{"formula": "(101)-oriented BaAg2As2 surface", "sg": "I4/mmm, No. 139", "case": "outermost layer half a layer of Ba, subsurface Ag", "xc": "r²SCAN", "E_vac − E_F [eV]": 2.1}
{"formula": "Ir2InO6", "sg": "P-31m, No. 162", "case": "neutral interstitial In, periodic cell with 27 atoms", "xc": "GGA-PBEsol", "DOS within ~0.4 eV of E_F [states/eV per atom]": 0.535, "net magnetic moment of the simulation cell (spin only) [Bohr magnetons]": 0.000, "highest spin magnetic moment among all atomic sites [Bohr magnetons]": 0.000}
{"formula": "TlPbInCl6", "sg": "P312, No. 149", "xc": "r²SCAN+rVV10 shifted to the HSE06 gap", "long-wavelength limit of the optical refractive index n_∞": 1.89, "optical dielectric constant": 3.57, "589 nm refractive index": 1.94, "birefringence Δn at long wavelengths": 0.041, "optical birefringence at 589 nm": 0.045, "Abbe number": 23}
{"formula": "(111)-oriented Ti2Rh6B surface", "sg": "Fm-3m, No. 225", "case": "9.0 Å thin film", "xc": "r²SCAN", "DOS within ~0.2 eV of E_F [states/eV per atom]": 0.938}
{"formula": "melt-quenched amorphous Si:H (58 at.% Si and 42 at.% H, mass density 1.776 g cm⁻³)", "xc": "r²SCAN+rVV10", "remark": "a learned potential made the glass", "pressure [GPa]": 1.1}
{"formula": "CuInSiTe4", "sg": "I-4, No. 82", "xc": "r²SCAN+rVV10", "average self-force constant of Cu [N/m]": 68, "average self-force constant of In [N/m]": 115, "average self-force constant of Si [N/m]": 177, "average self-force constant of Te [N/m]": 115}
{"formula": "LaMgZnGa2", "sg": "I-4m2", "xc": "r²SCAN", "V_zz(La) [×10²¹ V/m²]": 8.31, "quadrupole asymmetry parameter for lanthanum": 0.00, "unsigned quadrupole coupling constant (QCC) of La [MHz]": 41.4, "highest zero-field quadrupole resonance frequency of the La nuclei [MHz]": 8.87, "V_zz(Mg) [×10²¹ V/m²]": -1.16, "quadrupole asymmetry parameter for magnesium": 0.00}
{"formula": "CaW2B6", "sg": "Immm, No. 71", "xc": "r²SCAN", "formation energy from the elements [eV per atom]": -0.4}